PBEsol+DMFT gives Ti4ZrN4 (I4/m) an electronic specific-heat coefficient γ of 11.142 mJ/(mol K²).

r2SCAN gives Sc4CoCu2 (Cmmm) a formation energy relative to the convex hull of 91 meV per atom, a cohesive energy Ec of 4.25 eV atom⁻¹, a N(EF) of 0.49 per eV per atom, an unenhanced Sommerfeld coefficient γ of 7.98 mJ/(mol K²) and a crystal density of 4.72 g/cc.

r2SCAN gives RbMgBO3 (P213) a phonon entropy Sph(50 K) of 10.8 J/(mol K), a phonon entropy Sph(100 K) of 36.0 J/(mol K), a phonon entropy Sph(200 K) of 84.0 J/(mol K), a phonon entropy Sph(298 K) of 121.8 J/(mol K), a phonon entropy Sph(600 K) of 204.6 J/(mol K) and a phonon entropy Sph(1000 K) of 274.2 J/(mol K).

r2SCAN gives Hf2BiSb (P4mm) a formation energy relative to the convex hull of 85 meV per atom, a cohesive energy Ec of 4.75 eV atom⁻¹, a N(EF) of 0.58 per eV per atom, an unenhanced Sommerfeld coefficient γ of 5.48 mJ/(mol K²), a crystal density of 11.32 g/cc and a formation enthalpy with spin-orbit coupling of -0.360 eV atom⁻¹.

r2SCAN predicts that Hf3Zr3VBi2 (P-62m) has a formation energy relative to the convex hull of 78 meV per atom, a cohesive energy Ec of 5.23 eV atom⁻¹, a N(EF) of 0.71 per eV per atom, an unenhanced Sommerfeld coefficient γ of 14.94 mJ/(mol K²), a crystal density of 10.5 g/cc and a formation enthalpy with spin-orbit coupling of -0.166 eV atom⁻¹.

r2SCAN gives Ca8SnGe2 (C2/m) a formation energy relative to the convex hull of 115 meV per atom, a cohesive energy Ec of 3.01 eV atom⁻¹, a N(EF) of 0.46 per eV per atom, an unenhanced Sommerfeld coefficient γ of 11.8 mJ/(mol K²), a crystal density of 2.79 g/cc and a formation enthalpy with spin-orbit coupling of -0.490 eV atom⁻¹.

PBEsol+DMFT predicts that NbW3 (Pm-3n) has an electronic specific-heat coefficient γ of 7.804 mJ/(mol K²).

r2SCAN+rVV10 predicts that Ba2ZnSbN (P2_1/m) has a constant-volume heat capacity at 50 K of 54.5 J/(mol K), a constant-volume heat capacity at 100 K of 89.0 J/(mol K), a constant-volume heat capacity at 200 K of 110.0 J/(mol K), a constant-volume heat capacity at 298 K of 117.0 J/(mol K), a constant-volume heat capacity at 600 K of 122.5 J/(mol K) and a constant-volume heat capacity at 1000 K of 124.0 J/(mol K).

r2SCAN predicts that VCoRhPt (Pmmm) has a formation energy relative to the convex hull of 13 meV per atom, a cohesive energy Ec of 5.53 eV atom⁻¹, a N(EF) of 0.68 per eV per atom, an unenhanced Sommerfeld coefficient γ of 6.44 mJ/(mol K²), a crystal density of 12.69 g/cc and a formation enthalpy with spin-orbit coupling of -0.393 eV atom⁻¹.

PBEsol+DMFT gives Ti4CuAg (P4/mmm) (cell parameters taken from Ti4AuAg) an electronic specific-heat coefficient γ of 11.520 mJ/(mol K²).

r2SCAN gives TaO (Pm-3m) a constant-volume heat capacity at 50 K of 8.4 J/(mol K), a constant-volume heat capacity at 100 K of 20.4 J/(mol K), a constant-volume heat capacity at 200 K of 33.6 J/(mol K), a constant-volume heat capacity at 298 K of 40.2 J/(mol K), a constant-volume heat capacity at 600 K of 47.0 J/(mol K) and a constant-volume heat capacity at 1000 K of 48.8 J/(mol K).

r2SCAN+rVV10 gives Y8GaGe3Te4 (R-3m) a formation energy relative to the convex hull of 48 meV per atom, a cohesive energy Ec of 5.08 eV atom⁻¹, a N(EF) of 0.40 per eV per atom, an unenhanced Sommerfeld coefficient γ of 15.2 mJ/(mol K²), a crystal density of 5.72 g/cc and a formation enthalpy with spin-orbit coupling of -1.333 eV atom⁻¹.

r2SCAN gives Ca2Ag5Zn2Al (P4/mbm) a formation energy relative to the convex hull of 93 meV per atom, a cohesive energy Ec of 2.66 eV atom⁻¹, a N(EF) of 0.37 per eV per atom, an unenhanced Sommerfeld coefficient γ of 8.7 mJ/(mol K²) and a crystal density of 6.61 g/cc.

PBEsol+DMFT gives Mg2Fe2Ge2N (C2/m) (biaxially strained by +1.5% in the (010) plane, cell otherwise fixed) an electronic specific-heat coefficient γ of 12.061 mJ/(mol K²).

PBEsol+DMFT predicts that V3Al4 (Immm) has an electronic specific-heat coefficient γ of 21.854 mJ/(mol K²).

r2SCAN predicts that MgTi4Ru5 (P4/mmm) has a formation energy relative to the convex hull of 12 meV per atom, a cohesive energy Ec of 5.87 eV atom⁻¹, a N(EF) of 0.43 per eV per atom, an unenhanced Sommerfeld coefficient γ of 10.1 mJ/(mol K²) and a crystal density of 8.23 g/cc.